MnIn2VCl6 (P-1) / r²SCAN+U / field gradient Vzz (Mn) 1.06 ×10²¹ V/m² / field gradient's asymmetry (Mn) 0.07 / quadrupole coupling size (Mn) 8.47 MHz / highest NQR line (Mn) 2.54 MHz / field gradient Vzz (In) -1.71 ×10²¹ V/m² / field gradient's asymmetry (In) 0.03
SrFeGe2 (P21/m) / r²SCAN / field gradient Vzz (Sr) 1.41 ×10²¹ V/m² / field gradient's asymmetry (Sr) 0.83 / quadrupole coupling size (Sr) 10.4 MHz / highest NQR line (Sr) 1.63 MHz / field gradient Vzz (Fe) -5.45 ×10²¹ V/m² / field gradient's asymmetry (Fe) 0.10
HfTiZn2 (P4/mmm) / r²SCAN / field gradient Vzz (Hf) -1.06 ×10²¹ V/m² / field gradient's asymmetry (Hf) 0.00 / quadrupole coupling size (Hf) 86.0 MHz / highest NQR line (Hf) 18.4 MHz / field gradient Vzz (Ti) 0.00 ×10²¹ V/m² / field gradient Vzz (Zn) -0.28 ×10²¹ V/m²
CrPaSiO6 (P-31c) / r²SCAN+U / field gradient Vzz (Cr) 0.66 ×10²¹ V/m² / field gradient's asymmetry (Cr) 0.00 / quadrupole coupling size (Cr) 2.39 MHz / highest NQR line (Cr) 1.20 MHz / field gradient Vzz (Si) 0.011 ×10²¹ V/m² / field gradient's asymmetry (Si) 0.00
Sc2Rh5B2As (P4/mbm) / r²SCAN / field gradient Vzz (Sc) 2.12 ×10²¹ V/m² / field gradient's asymmetry (Sc) 0.96 / quadrupole coupling size (Sc) 11.3 MHz / highest NQR line (Sc) 2.18 MHz / field gradient Vzz (B) -0.54 ×10²¹ V/m² / field gradient's asymmetry (B) 0.30
LaNiZnN (P4/nmm) / r²SCAN / field gradient Vzz (La) 3.93 ×10²¹ V/m² / field gradient's asymmetry (La) 0.00 / quadrupole coupling size (La) 19.6 MHz / highest NQR line (La) 4.19 MHz / field gradient Vzz (Ni) -1.27 ×10²¹ V/m² / field gradient's asymmetry (Ni) 0.00
K2TaPN4 (I-4) / r²SCAN / field gradient Vzz (Ta) 1.02 ×10²¹ V/m² / field gradient's asymmetry (Ta) 0.00 / quadrupole coupling size (Ta) 77.9 MHz / highest NQR line (Ta) 16.7 MHz / field gradient Vzz (P) 0.041 ×10²¹ V/m² / field gradient's asymmetry (P) 0.00
Hf3Cu4Ga2 (C2/m) / r²SCAN / field gradient Vzz (Ga) 6.62 ×10²¹ V/m² / field gradient's asymmetry (Ga) 0.07 / quadrupole coupling size (Ga) 27.4 MHz / highest NQR line (Ga) 13.7 MHz
BaSrNiGa (R3m) / r²SCAN+rVV10 / field gradient Vzz (Ga) 6.68 ×10²¹ V/m² / field gradient's asymmetry (Ga) 0.00 / quadrupole coupling size (Ga) 27.6 MHz / highest NQR line (Ga) 13.8 MHz
Ba2SrO3 (Immm) / r²SCAN / field gradient Vzz (Ba) 4.61 ×10²¹ V/m² / field gradient's asymmetry (Ba) 0.38 / quadrupole coupling size (Ba) 26.3 MHz / highest NQR line (Ba) 13.5 MHz / field gradient Vzz (Sr) -4.20 ×10²¹ V/m² / field gradient's asymmetry (Sr) 0.95
CaB6O10 (P21/c) / r²SCAN / field gradient Vzz (Ca) -4.39 ×10²¹ V/m² / field gradient's asymmetry (Ca) 0.76 / quadrupole coupling size (Ca) 4.33 MHz / highest NQR line (Ca) 0.871 MHz
LiCoGe (P4/nmm) / r²SCAN / field gradient Vzz (Li) -0.08 ×10²¹ V/m² / field gradient's asymmetry (Li) 0.00 / quadrupole coupling size (Li) 0.077 MHz / highest NQR line (Li) 0.038 MHz / field gradient Vzz (Co) 0.68 ×10²¹ V/m² / field gradient's asymmetry (Co) 0.00
FrNpTe2 (P63/mmc) / r²SCAN+rVV10 / field gradient Vzz (Fr) -26.3 ×10²¹ V/m² / field gradient's asymmetry (Fr) 0.04 / field gradient Vzz (Te) 1.01 ×10²¹ V/m² / field gradient's asymmetry (Te) 0.86
AgMn2InTe4 (I-42m) / r²SCAN+rVV10 / field gradient Vzz (Ag) 0.31 ×10²¹ V/m² / field gradient's asymmetry (Ag) 0.00 / field gradient Vzz (Mn) 0.70 ×10²¹ V/m² / field gradient's asymmetry (Mn) 0.00 / quadrupole coupling size (Mn) 5.56 MHz / highest NQR line (Mn) 1.67 MHz
SrRh2Ga3 (P6/mmm) / r²SCAN / field gradient Vzz (Ga) -11.4 ×10²¹ V/m² / field gradient's asymmetry (Ga) 0.92 / quadrupole coupling size (Ga) 47.0 MHz / highest NQR line (Ga) 26.6 MHz
CsCdInBr4 (P21/m) / r²SCAN+rVV10 / field gradient Vzz (Cs) 1.27 ×10²¹ V/m² / field gradient's asymmetry (Cs) 0.53 / quadrupole coupling size (Cs) 0.105 MHz / highest NQR line (Cs) 0.022 MHz / field gradient Vzz (Cd) -4.95 ×10²¹ V/m² / field gradient's asymmetry (Cd) 0.38
Na2ScGaBr6 (R3) / r²SCAN+rVV10 / field gradient Vzz (Sc) -0.018 ×10²¹ V/m² / field gradient's asymmetry (Sc) 0.00 / quadrupole coupling size (Sc) 0.096 MHz / highest NQR line (Sc) 0.021 MHz / field gradient Vzz (Ga) 0.38 ×10²¹ V/m² / field gradient's asymmetry (Ga) 0.00
LaAcNb2O8 (I-4) / r²SCAN / field gradient Vzz (La) -5.70 ×10²¹ V/m² / field gradient's asymmetry (La) 0.00 / quadrupole coupling size (La) 28.4 MHz / highest NQR line (La) 6.09 MHz / field gradient Vzz (Ac) -14.2 ×10²¹ V/m² / field gradient's asymmetry (Ac) 0.00
LaFeAl (C2/m) / r²SCAN / field gradient Vzz (Al) 2.29 ×10²¹ V/m² / field gradient's asymmetry (Al) 0.42 / quadrupole coupling size (Al) 8.11 MHz / highest NQR line (Al) 2.35 MHz
Fe3Ni12Si (P4/mmm) / r²SCAN / field gradient Vzz (Si) -0.14 ×10²¹ V/m² / field gradient's asymmetry (Si) 0.00
Sr2Cu2CoO2Se2 (I4/mmm) / r²SCAN / field gradient Vzz (O) 5.99 ×10²¹ V/m² / field gradient's asymmetry (O) 0.06 / quadrupole coupling size (O) 3.71 MHz / highest NQR line (O) 1.11 MHz / field gradient Vzz (Se) 5.29 ×10²¹ V/m² / field gradient's asymmetry (Se) 0.00
Lu2CoAl3 (P63/mmc) / r²SCAN / field gradient Vzz (Lu) 6.97 ×10²¹ V/m² / field gradient's asymmetry (Lu) 0.06 / quadrupole coupling size (Lu) 588 MHz / highest NQR line (Lu) 126 MHz / field gradient Vzz (Co) -2.00 ×10²¹ V/m² / field gradient's asymmetry (Co) 0.93
LaRh2GaSn (P4/nmm) / r²SCAN / field gradient Vzz (La) -1.83 ×10²¹ V/m² / field gradient's asymmetry (La) 0.00 / quadrupole coupling size (La) 9.10 MHz / highest NQR line (La) 1.95 MHz / field gradient Vzz (Ga) 2.43 ×10²¹ V/m² / field gradient's asymmetry (Ga) 0.00
SrZnOTe (Pnma) / r²SCAN / field gradient Vzz (Sr) -8.45 ×10²¹ V/m² / field gradient's asymmetry (Sr) 0.78 / quadrupole coupling size (Sr) 62.3 MHz / highest NQR line (Sr) 9.87 MHz / field gradient Vzz (Zn) -7.90 ×10²¹ V/m² / field gradient's asymmetry (Zn) 0.15